First-principles data

Crystal & Space group & Method & Formation energy [eV per atom] \\
\hline
Zn$_{7}$In$_{11}$Ge$_{7}$P$_{25}$ & No. 1 & r²SCAN & -0.31 \\
bismuth cadmium sulfide (Bi$_{2}$CdS$_{4}$) & No. 227 & PBE & -0.43 \\